Calculated properties

With r²SCAN+U, we obtain for CoGa2TiO6 (R3) an atomic volume of 10 Å^3/atom.

With r²SCAN+U, we obtain for ZrWO<sub>5</sub> (P4/n) an atomic volume of 14 Å^3/atom.

Calculations on Pt<sub>3</sub>C (C2/m) with r²SCAN yield an atomic volume of 14 Å^3/atom.

Calculations on Na<sub>9</sub>Sr(CN<sub>2</sub>)<sub>5</sub>(N<sub>3</sub>) (P4/mmm) with r²SCAN yield an atomic volume of 14 Å^3/atom.

With HSE, we obtain for Zn<sub>4</sub>Pt<sub>2</sub>GaSi (P-6m2) an atomic volume of 15 Å^3/atom.

With r²SCAN, we obtain for Cr<sub>5</sub>SnS<sub>8</sub> (Cm) an atomic volume of 19 Å^3/atom.

With MS0, we obtain for Ba3MgAg2 (P4/mmm) an atomic volume of 36 Å^3/atom.

Calculations on Pb<sub>4</sub>AgAuO<sub>6</sub> (Cmcm) (at 20 GPa) with GGA-PBEsol yield an atomic volume of 14 Å^3/atom.

Calculations on Ti2I5Br (Amm2) with r²SCAN+U+rVV10 yield an atomic volume of 36 Å^3/atom.

With r²SCAN, we obtain for Pd6S (P-31c) an atomic volume of 15 Å^3/atom.

Calculations on Li4MnSi2S7 (Cc) with r²SCAN yield an atomic volume of 20 Å^3/atom.

With r²SCAN+rVV10, we obtain for Rb<sub>2</sub>CdSiTe<sub>4</sub> (I-42m) an atomic volume of 35 Å^3/atom.